DFT results

Task: estimate the r2SCAN result for Mn3Al [P4/mmm, tetragonal].
Answer: volume of the conventional unit cell 44.53 Å³ and number of formula units Z 1

Task: estimate the LDA result for Ba2SrO3 [Immm, orthorhombic].
Answer: volume of the conventional unit cell (Z = 2) 227.3 Å³ and volume per atom 18.95 Å³

Task: estimate the r2SCAN result for Sn2Nb2O7 [Pc, monoclinic].
Answer: unit cell volume 317.0 Å³ and number of formula units Z 2

Q: What does r2SCAN give for TaRuB [Pbam, orthorhombic]?
A: The conventional cell volume (36 atoms) is 434.2 Å³.

Task: estimate the rev-vdW-DF2 result for NbWSn2Te8 [Pmm2].
Answer: cell volume (Z = 1) 340.0 Å³ and volume per atom 28.34 Å³

Task: estimate the PBEsol result for In5GaP4As2 [P1, triclinic].
Answer: unit cell volume 303.7 Å³, number of formula units Z 1 and volume per atom 25.31 Å³

Q: What does r²SCAN+rVV10 give for Rb2MgPa2Te6 [C2/m, monoclinic]?
A: The unit cell volume (22 atoms) is 873.2 Å³ and the volume per atom is 39.69 Å³.

Q: What does PBEsol give for Hf2Ti3Ge4 [P21/c]?
A: The conventional cell volume (Z = 2) is 295.6 Å³ and the volume per atom is 16.42 Å³.

Task: estimate the r²SCAN+rVV10 result for K4Ra2PbAs4 [P6_3cm, hexagonal].
Answer: unit-cell volume (Z = 6) 2412 Å³

Q: What does PBEsol give for Cs2RuF2I2Br2 [Fmmm]?
A: The volume of the unit cell (Z = 4) is 1222 Å³.

Q: What does MACE-MPA-0 (machine-learned potential) give for SnGeS2 [Cm, monoclinic]?
A: The unit cell volume is 185.9 Å³, the number of formula units Z is 2 and the volume per atom is 23.24 Å³.

Task: estimate the PET-OMat-S+D3(BJ) (machine-learned potential) result for Hf2N2O [I4/mmm, tetragonal].
Answer: unit-cell volume (10 atoms) 171.7 Å³

Q: What does r²SCAN-L give for Mg4IrCu3 [P4/mmm]?
A: The cell volume V (Z = 1) is 120.9 Å³.

Q: What does r2SCAN give for Na3AlO3 [C2/m, monoclinic]?
A: The unit cell volume is 360.6 Å³ and the number of atoms in the cell is 28.

Task: estimate the r2SCAN result for LaTi2Ir2 [I4/mmm, tetragonal].
Answer: unit-cell volume (10 atoms) 200.4 Å³

Q: What does SevenNet-0 (machine-learned potential) give for Ta2NbRu3Ni3Cu3 [P-1, triclinic] (remark: doubtful: it relaxed to a cell whose proportions differ from the given one's by over 8%)?
A: The cell volume V (Z = 1) is 165.9 Å³.